Crystal  Space group  Case  experiment  Functional  Remark  Result
Nb4WMn5  P4/mmm, No. 123  -  -  r2SCAN  metallic, and in good metals electrons carry most of the heat  Pugh's ductility index (B/G) 2.24; longitudinal elastic wave velocity (vl) 6.32 km s⁻¹; sound velocity vT (shear mode) 3.34 km s⁻¹; mean acoustic wave velocity 3.74 km s⁻¹; Debye temperature TD 462 K; lower limit of lattice thermal conductivity 1.2 W/(m·K)
V2B3  Cmcm, No. 63  -  -  r2SCAN  -  ρ (I ∥ a) at 300 K 13 micro-ohm cm; b-axis resistivity at 300 K 17 micro-ohm cm; c-axis resistivity at 300 K 11 micro-ohm cm
Cd2TeSe  P3m1, No. 156  -  -  r2SCAN+rVV10  -  formation energy relative to the convex hull 21 meV per atom; crystal binding energy relative to isolated atoms 2.57 eV per atom; crystal density 5.70 g/cm^3; formation energy with SOC -0.596 eV per atom
InSnCrF6  P3, No. 143  -  -  rev-vdW-DF2  -  magnetization M 0.33 Bohr magnetons per atom
InSb  R-3m, No. 166  -  InSb (F-43m): cohesive energy 523 kJ/mol (enthalpy of atomization); InSb (zincblende, F-43m): density 5.8 g/cm³ (300 K)  r2SCAN+rVV10  -  crystal density 5.62 g/cm^3; energy above the convex hull of competing phases 47 meV per atom; crystal binding energy relative to isolated atoms 2.88 eV per atom; DOS at the Fermi level 0.08 per eV per atom
BaAgAu2  R-3m, No. 166  -  -  r2SCAN  -  wavelength of the dip in reflectivity 460 nm; reflectivity at the bottom of the spectral dip 39 %
YScO3  Ibca, No. 73  hole carriers  -  r2SCAN + spin-orbit coupling  -  peak τ-scaled power factor σS²/τ at 300 K 11 ×10¹⁰ W/(m K² s); peak τ-scaled power factor σS²/τ at 600 K 14 ×10¹⁰ W/(m K² s); peak τ-scaled power factor σS²/τ at 900 K 16 ×10¹⁰ W/(m K² s)
La2MgSnC  P4/mmm, No. 123  -  -  r2SCAN  -  principal component of the electric field gradient at the lanthanum site -28.9 ×10²¹ V/m²; η of the EFG at La 0.05; La quadrupolar coupling constant CQ (absolute value) 144 MHz; position of the highest-frequency peak in the lanthanum NQR spectrum 30.8 MHz; principal component of the electric field gradient at the magnesium site -4.54 ×10²¹ V/m²; η of the EFG at Mg 0.00